r²SCAN predicts that GdGaO3 (space group R3c) (remark: another spin order may be lower) has a total magnetic moment per formula unit of 7.0 μB.
GGA-PBE predicts that Sr3Ru2SnO9 (space group P4/mmm) (remark: another spin order may be lower) has a magnetic moment per formula unit of 4.11 μB.
GGA-PBE predicts that Heusler FeCo2In (space group Fm-3m) has a magnetic moment per formula unit of 5.09 μB.
r²SCAN predicts that ScFe4P2 (space group P42/mnm) has a net moment per formula unit of 9.99 μB.